Computed values

r2SCAN+D4 gives orthorhombic GeH₂Cl₂ [Cmc2₁, orthorhombic] a total magnetic moment per formula unit of 0.00 μB.
DFT-r2SCAN predicts that tetragonal La₃AuIn₂ [P4/mmm, tetragonal] has a total magnetic moment per formula unit of 0.33 μB.
DFT-r2SCAN gives trigonal Li₆Ti₂CrF₁₈ [P3̄m1, trigonal] (remark: another spin order may be lower) a total magnetic moment per formula unit of 2.00 μB.
r2SCAN+rVV10 gives monoclinic CdZn₃Sb₈ [P2₁, monoclinic] a total magnetic moment per formula unit of 0.00 μB.
DFT-HSE06 predicts that monoclinic MnCo₂Bi₃S₆ [C2/m, monoclinic] (remark: another spin order may be lower) has a total magnetic moment per formula unit of 4.17 μB.
r2SCAN+U gives triclinic Ca₂Mo₃O₈ [P1̄, triclinic] (remark: the magnetic order is undecided) a total magnetic moment per formula unit of 2.00 μB.
DFT-HSE06 predicts that orthorhombic FeNiGe₄ [Cmmm, orthorhombic] (remark: another spin order may be lower) has a total magnetic moment per formula unit of 1.06 μB.
DFT-r2SCAN predicts that orthorhombic TlCu₂S₂ [Pnma, orthorhombic] has a total magnetic moment per formula unit of 0.00 μB.
DFT-PBEsol gives orthorhombic BaVO₂S [Pmm2, orthorhombic] (remark: another spin order may be lower) a total magnetic moment per formula unit of 0.82 μB.
r2SCAN+U gives cubic Cs₃FeF₆ [Fm3̄m, cubic] a total magnetic moment per formula unit of 0.00 μB.
DFT-r2SCAN gives ScCo2Ga [P4/mmm] a total magnetic moment per formula unit of 0.00 μB.
r2SCAN+rVV10 predicts that monoclinic V₂Se₃S [Pm, monoclinic] has a total magnetic moment per formula unit of 2.19 μB.
DFT-r2SCAN predicts that tetragonal RbNaV₂O₆ [P4̄, tetragonal] has a total magnetic moment per formula unit of 0.00 μB.
DFT-PBE predicts that orthorhombic RbSr₄Ge₅ [Cmcm, orthorhombic] has a total magnetic moment per formula unit of 0.00 μB.
LAK predicts that Ruddlesden–Popper potassium tetrafluoronickelate(II) has a total magnetic moment per formula unit of 0.00 μB.
r2SCAN+rVV10 predicts that orthorhombic Si₂O(BO₃)₂ [Pnn2, orthorhombic] has a total magnetic moment per formula unit of 0.00 μB.
r2SCAN+rVV10 gives orthorhombic Sr₃EuO₄ [Cmmm, orthorhombic] a total magnetic moment per formula unit of 7.00 μB.
r2SCAN+U predicts that orthorhombic Sr₈Cu₇MgF₃₂ [Immm, orthorhombic] (remark: the magnetic order is undecided) has a total magnetic moment per formula unit of 1.00 μB.
DFT-HSE06 predicts that orthorhombic AgBiSCl₂ [Cmcm, orthorhombic] has a total magnetic moment per formula unit of 0.00 μB.
BEEF-vdW gives triclinic Li₂ReBr₄Cl₂ [P1̄, triclinic] (remark: not the ground state) a total magnetic moment per formula unit of 3.00 μB.
DFT-HSE06 gives trigonal Ca₁₁PbO₁₂ [P3̄m1, trigonal] a total magnetic moment per formula unit of 0.00 μB.
r2SCAN+U predicts that LiNi2FeO4 [Cmmm] has a total magnetic moment per formula unit of 5.00 μB.
r2SCAN+U predicts that MnF3 [C2/m] has a total magnetic moment per formula unit of 0.00 μB.
DFT-r2SCAN gives tetragonal Ti₄Ga₂AlGe₅ [I4̄m2, tetragonal] a total magnetic moment per formula unit of 0.00 μB.
PBEsol+SOC gives tetragonal CrNi₆Sb [P4/mmm, tetragonal] a total magnetic moment per formula unit of 2.48 μB.
DFT-r2SCAN predicts that orthorhombic Ni₂Pd [Pnma, orthorhombic] has a total magnetic moment per formula unit of 1.85 μB.
r2SCAN+rVV10 gives cubic K₄Al₄Sn₁₉ [I4̄3m, cubic] a total magnetic moment per formula unit of 0.00 μB.
WC predicts that tetragonal Fe₂CdSi [P4/mmm, tetragonal] (remark: another spin order may be lower) has a total magnetic moment per formula unit of 2.21 μB.
AM05 predicts that Mn4CoPtNi4 [P4/m] (remark: not the ground state) has a total magnetic moment per formula unit of 15.63 μB.
PBEsol+SOC predicts that tetragonal Pd₉Ni₂Au [P4/mmm, tetragonal] (remark: another spin order may be lower) has a total magnetic moment per formula unit of 3.30 μB.
DFT-r2SCAN predicts that tetragonal Ta₂WC₂ [I4/mmm, tetragonal] has a total magnetic moment per formula unit of 0.00 μB.
r2SCAN+U gives triclinic V₂SiO₅ [P1̄, triclinic] a total magnetic moment per formula unit of 0.00 μB.